DFT results

NiZr3S6 (space group R-3) / HSE06 / calculated bandgap energy: 0.0 eV
RaPt (space group P63/mmc) / r2SCAN / D_calc: 10.76 g/cm^3 / cohesive energy of the solid: 4.32 eV atom⁻¹ / N(E_F): 0.215 per eV per atom
Hf2NbSe2Te4 (space group P3m1), +0.5% uniaxial strain along [11-20] / HSE06+D3(BJ) / calculated bandgap energy: 0.0 eV
Mg2ZnIn (space group P4/mmm, #123) / r2SCAN / minimum magnesium–indium bond distance d_min: 3.04 angstrom / minimum magnesium–zinc bond distance d_min: 3.04 angstrom
Ag2MgF4 (space group I4/mmm, #139) / r2SCAN / energy above the convex hull: 37 meV atom⁻¹ / cohesive energy of the solid: 3.84 eV atom⁻¹ / D_calc: 5.70 g/cm^3
Sc2CoNiAl4 (space group Amm2, #38) / r2SCAN / G: 66.8 GPa / tensile modulus: 168 GPa / Poisson coefficient: 0.25 / D_calc: 4.16 g/cm^3 / bulk modulus: 113 GPa / universal anisotropy factor A_U: 0.63
interface of BiAlO3 with CaHfxSn1−xO3 (x = 0.5) (substrate: BiAl0.75Y0.25O3(001)) / a dielectric-dependent hybrid + SOC (remark: this method failed a lab check: barrier for electrons) / conduction band lineup (CaHf0.5Sn0.5O3 measured from BiAlO3): 3.089 eV
KGaP4O12 (space group C2/m, #12) / r2SCAN / static k value: 5
alpha-V2O5 (space group Pmmn) / r2SCAN+rVV10 and r2SCAN / frequency of the most intense IR-active phonon: 499 cm-1 / intensity of the strongest infrared line: 4125 km/mol / total IR intensity: 12105 km/mol / largest ω_LO among the polar modes: 1104 cm-1
BaNd2PdO5 (space group P4/mbm), at 300 K / r2SCAN / lattice thermal conductivity along the a axis: 3.0 W/(m K) / κ_L,b: 3.0 W/(m K) / c-axis lattice thermal conductivity: 3.2 W/(m K)
La2OSe2 (space group Pnma, #62), (101) face, outermost layer Se (out of LaSe), subsurface La (out of LaSe) and Se, from the bulk band edges / HSE06 / surface ionization potential (IP): 6.2 eV
BaCeAuSe2S (space group Cmcm, #63) / r2SCAN+rVV10 / cell volume per atom: 27 A^3/atom
Hf3NiAu2Al3 (space group P-62m, #189) / r2SCAN / DOS at E_F with SOC: 0.35 per eV per atom
Rh5Pt (space group P4/mmm, #123) / r2SCAN / average Rh Bader charge: 0.04 e / average Pt Bader charge: -0.21 e
Ge2STe (space group Cc, #9), neutral tellurium self-interstitial, 32-atom simulation cell / PBEsol / maximum host-atom displacement: 1.536 angstrom
CdP4 (space group P21/c, #14) / PBEsol / D_calc: 3.91 g/cm^3 / E_compound − E_competing phases: -7 meV atom⁻¹; vs experimental value: density = 3.9 g/cm³ (monoclinic)